Calculations on monoclinic MgBr2·2H2O in No. 12 with r2SCAN+rVV10 yield a vibrational free energy (50 K) of 158 meV/atom, a vibrational free energy (100 K) of 155 meV/atom, a vibrational free energy (200 K) of 143 meV/atom, a vibrational free energy (298 K) of 123 meV/atom, a vibrational free energy (600 K) of 33 meV/atom and a vibrational free energy (1000 K) of -133 meV/atom.

With r2SCAN, we obtain for a neutral Sc-on-Pd antisite in tetragonal ScTiPd2 in No. 123 (supercell size: 32 atoms) a mean outward shift of the defect site's first shell of neighbours of 0.033 Å and a largest shift of a host atom of 0.405 Å.

Calculations on the zinc oxide (000-1)/iridium oxide interface with r2SCAN yield an interface energy of 1.37 J/m².

With PBEsol, we obtain for AgCd2InSe4 in Cm a formation energy of -0.45 eV per atom.

Calculations on trigonal Hf6N in No. 163 with r2SCAN yield a volume of 19.6 Å³ per atom.

Calculations on an I monovacancy in monoclinic potassium hexaiodotellurate (K2TeI6) in No. 14 (Wyckoff 4e, x = 0.16, y = 0.0, z = 0.25) with r2SCAN+rVV10 with HSE06 band edges yield a unpaired electrons (charge +1) of 0.00, a unpaired electrons (charge 0) of 1 and a unpaired electrons (charge -1) of 0.00.

Calculations on AlAu3O6 in C2/m (-1% uniaxial strain along [010]) with HSE06 yield a longest distance from Al to its first shell of neighbours of 1.966 Å and a mean transverse strain of 0.384 %.

With HSE06, we obtain for trigonal RbAgHfF6 in No. 163 a calculated band gap of 5.37 eV.

With r2SCAN, we obtain for Ru2GeAs in Pmc21 an interband ε2 (3 eV) of 17 and an interband ε2 (5 eV) of 14.

Calculations on CsMnH3 in P63/mmc with r2SCAN yield a field gradient Vzz (Cs) of 4.82 ×10²¹ V/m², a field gradient's asymmetry (Cs) of 0.01, a quadrupole coupling size (Cs) of 0.400 MHz, a highest NQR line (Cs) of 0.086 MHz, a field gradient Vzz (Mn) of -3.68 ×10²¹ V/m² and a field gradient's asymmetry (Mn) of 0.00.

Calculations on monoclinic Rb3BS3 in No. 14 with r2SCAN+rVV10 yield an electron density of states mass of 8.1 m_e, an effective density of conduction states at 300 K of 5.8e+20 per cm³, a distance to the next conduction band of 0.00 eV, a hole mass of 6.7 m_e, a hole density of states mass of 9.5 m_e and an effective density of valence states at 300 K of 7.3e+20 per cm³.

Calculations on CaBe2As2 in P-3m1 with HSE06 + spin-orbit coupling yield a undoped conductivity over relaxation time (a, 600 K) of 0.00017 ×10¹⁸ per Ω m s, a undoped conductivity over relaxation time (a, 900 K) of 0.013 ×10¹⁸ per Ω m s, a undoped conductivity over relaxation time (c, 600 K) of 5.1e-05 ×10¹⁸ per Ω m s and a undoped conductivity over relaxation time (c, 900 K) of 0.0039 ×10¹⁸ per Ω m s.

Calculations on monoclinic Ba2CaYSe4 in No. 10 with r2SCAN+rVV10 yield a states at the Fermi level per eV per atom of its element (Ba 5d) of 0.46, a states at the Fermi level per eV per atom of its element (Ca 3d) of 0.16, a states at the Fermi level per eV per atom of its element (Y 4d) of 0.65 and a states at the Fermi level per eV per atom of its element (Se 4p) of 0.033.

Calculations on CdSiSb2 in I-42d with HISS yield a calculated band gap of 1.22 eV.

Calculations on positive charge carriers (holes) in monoclinic gallium(III) oxide with PBEsol on HSE06 bands (remark: Along at least one direction, the mobility isn't converged; At their thermal speed the carriers would travel less than 0.5 nm between collisions, so transport in bands, which the calculation assumes, doesn't hold) yield an effective density of states at 300 K of 60 ×10¹⁹ per cm³, a modelled Seebeck coefficient at 1e18 per cm3 at 300 K of 700 μV/K, a modelled highest power factor at 300 K of 4.3 μW/(cm K²), an electronic permittivity of 3.60, a static permittivity of 11.4 and a highest phonon energy of 98 meV.

With r2SCAN, we obtain for a (100) slab of orthorhombic LaGa2Al4 in No. 65 (t_film = 6.3 Å) a work function of 3.98 eV.